SrAg2GeS4 (Pmn21) / r2SCAN / magnetic moment per formula unit 0.00 μB
NiNa2O2 (P-3m1) / PBEsol+SOC (remark: another spin order may be lower) / total spin moment 1.30 μB per formula unit
Co2PtNiCu4 (P3m1) / r²SCAN+rVV10 (remark: another spin order may be lower) / magnetic moment 4.04 μB per formula unit
TlTmTe2 (R-3m) / r²SCAN+rVV10 (remark: 4f moments left out) / total spin moment per formula unit 0.00 μB
PdNd2O4 (I4/mmm) / r2SCAN (remark: 4f moments left out) / magnetic moment 0.00 μB/formula unit
Zn2Ni6C (P4/mmm) / r2SCAN (remark: the magnetic order is undecided) / net moment 0.00 μB/formula unit
MnCuNaO2 (Pnma) / r2SCAN / magnetic moment 0.26 μB/formula unit
MgAu(CN)3 (C2/m) / r2SCAN / net magnetic moment 0.00 μB/formula unit